First-principles data

Ca2LaGe4 (Immm, No. 71) by DFT (r2SCAN) -> bulk modulus B 58 GPa
Li2BaSiS4 (I-42m, No. 121) by r2SCAN0 -> calculated electronic band gap 4.7 eV
PbLaFeSnO6 (Pc, No. 7) by DFT-PBEsol (remark: not the ground state) -> modulus of rigidity (Hill average) 63.60 GPa, Young's modulus (Voigt–Reuss–Hill average) 168.7 GPa, maximum site-projected spin moment 3.859 μB, Poisson's ratio from the Hill-averaged bulk and shear moduli 0.326, aggregate compressional wave velocity V_P 5.556 km/s, transverse acoustic velocity v_T in polycrystalline form 2.821 km/s
ZrPtZn3 (P21/m) by DFT (r2SCAN) -> N_4d(E_F) of Zr in states/(eV·Zr atom) 1.27, N_5d(E_F) of Pt in states/(eV·Pt atom) 0.25, N_3d(E_F) of Zn in states/(eV·Zn atom) 0.014
La8RuAg2C (P-1, No. 2) by DFT (r2SCAN) -> magnetisation μ_0M 0.029 T, spin polarisation at the Fermi level -4 %
dimolybdenum carbide (Mo2C) (P-3m1, No. 164) by DFT (r2SCAN) -> ε_1 at 633 nm -2.4, optical dielectric constant (imaginary part, 633 nm) 28
CsAmS2 (R-3m, No. 166) by r2SCAN+rVV10 -> per-atom electron population of the occupied Cs(5p) states 5.9, Cs 5p-band center vs. E_F (occupied states) -9.13 eV, per-atom electron population of the occupied Am(6d) states 1.9, per-atom electron population of the occupied Am(5f) states 6.4, Am 5f-band center vs. E_F (occupied states) -0.95 eV, per-atom electron population of the occupied S(3p) states 4.7
LaCmCl6 (P-6, No. 174) by r2SCAN+rVV10 shifted to the HSE06 gap -> photon energy hν at the 1 per micron onset of direct absorption 5.69 eV, calculated absorption edge offset above E_g 0.06 eV, photon energy hν at the 10 per micron onset of direct absorption 5.75 eV, absorption coefficient at 589 nm from direct transitions 0.00 per μm, ideal PCE at 0.5 μm absorber thickness (direct transitions only) 0.0 %